First-principles data

compound & symmetry & case & measured & method & remark & result \\
\hline
TaRh2Pt6 & P4_2/mnm & - & - & DFT (r2SCAN) & - & plasma frequency 4.87 eV; rms electron group velocity at EF 3.83 ×10⁵ m/s; ρλ 9.16 ×10⁻¹⁶ Ω m²; ωp,min 4.72 eV; highest plasma frequency ωp in any direction 4.95 eV; resistivity–mean free path product along the best axis 8.71 ×10⁻¹⁶ Ω m² \\
Sr4BiI5 & C2/m & vacant Sr site (Va_Sr), Wyck. 4i, x/a = 0.17, y/b = 0, z/c = 0.11 & - & r2SCAN+rVV10 with HSE06 band edges & further charges may be stable & E_ZPL (electron capture, initial charge -1) 0.90 eV; structural relaxation energy after a defect of charge -1 captures an electron 0.38 eV; average vibrational quantum for electron capture by a centre of charge -1 15 meV; Huang–Rhys factor (lower bound) for electron capture in the -1 charge state 24.9; classical barrier for nonradiative electron capture in the -1 charge state 0.18 eV; peak photon energy emitted if electron capture by the -1 charge state is radiative 0.52 eV \\
C8H10Cl2O2Ru & P-1 & - & - & r2SCAN+rVV10 & - & energy above the convex hull 176 meV atom⁻¹; cohesive energy (E_coh) 4.65 eV atom⁻¹; ρ_calc 2.25 g/cc \\
BYF (BaY2F8) & P4/mmm & - & BaY2F8 (monoclinic, C2/m): density = 4.97 g/cm³ (single crystal) & DFT (r2SCAN) & - & energy above the convex hull 104 meV atom⁻¹; cohesive energy (E_coh) 5.90 eV atom⁻¹; ρ_calc 4.23 g/cc \\
C19H12ClF3O3 & P-1 & - & - & hybrid DFT (HSE06) & - & calculated band-gap energy 2.86 eV \\
Ta4RhPt3 & C2/m & - & - & DFT (r2SCAN) & - & density of states at the Fermi level 0.56 per eV per atom \\
Ta3WMo8 & Immm & - & - & DFT (r2SCAN) & metallic, and in good metals electrons carry most of the heat & bulk-to-shear modulus ratio 2.24; longitudinal speed of sound 5.71 km/s; speed of sound (transverse waves) 3.02 km/s; average sound speed v_avg 3.38 km/s; TD 398 K; minimum lattice thermal conductivity κ_min 1.0 W/(m·K) \\
Ba2SeH2 & P-3m1 & - & - & optB88-vdW & - & hole effective mass (harmonic mean over directions) 0.651 m0 \\
MnOF2 & P2_1/c & - & - & r2SCAN+U & - & shear modulus μ 19.7 GPa; Young modulus 49.9 GPa; ν 0.27; ρ_calc 3.44 g/cc; inverse volume compressibility 33.0 GPa; universal anisotropy index (5G_V/GR + KV/KR − 6) 2.1 \\
FrAgCl4 & C2/c & - & - & r2SCAN+rVV10 & - & formation energy per atom -1.13 eV atom⁻¹ \\
Na2Ba(SeO3)2 & P-1 & - & - & DFT (r2SCAN) & - & r2SCAN-calculated gap in the absence of spin-orbit effects 4.76 eV \\
ScAsO3 & R3m & cell parameters taken from YAsO3 & - & DFT (r2SCAN) & - & wavenumber of the lowest-lying optical phonon at the Brillouin zone centre (negative if imaginary) 131.0 cm-1; average electronic part of the relative permittivity 3.613; zero-frequency electronic refractive index (directional average) 1.901; optical anisotropy Δn (ne − no) -0.175 \\
KSb3O4Br2 & Amm2 & - & - & r2SCAN shifted to the HSE06 gap & - & absorption threshold for vertical transitions at α = 1 μm⁻¹ 3.19 eV; calculated onset energy in excess of the band gap Eg 0.51 eV; absorption threshold for vertical transitions at α = 10 μm⁻¹ 3.62 eV; coefficient of direct absorption for 589 nm light 0.00 per μm; ideal PCE at 0.5 μm absorber thickness (direct transitions only) 2.3 % \\
Ba5Sr2Ca4 & C2/m & - & - & DFT (r2SCAN) & - & first-neighbor distance r(Ca–Ca) 3.93 Å; shortest Ba–Ca bond length 4.08 Å; shortest Sr–Ca bond length 4.10 Å; first-neighbor distance r(Ba–Ba) 4.14 Å \\
Ti3TaC4 & Pm-3m & - & - & PBEsol with spin–orbit coupling & - & plasma frequency 5.0 eV; root-mean-square Fermi velocity 0.64 ×10⁶ m/s; total DOS at the Fermi level (both spins) 0.24 per eV per atom; electron-phonon interaction constant λel-ph 0.37; transport EPC parameter 0.43; phonon energy at which the cumulative transport electron-phonon coupling reaches half its total 42 meV \\
C20H20N4O6S2 & P-1 & - & - & r2SCAN+rVV10 & - & principal component of the electric field gradient at the sulfur site 0.77 ×10²¹ V/m²; S-site field-gradient asymmetry parameter 0.85; absolute value of the nuclear quadrupole coupling constant of sulfur 1.29 MHz; highest nuclear quadrupole resonance frequency of sulfur 0.720 MHz \\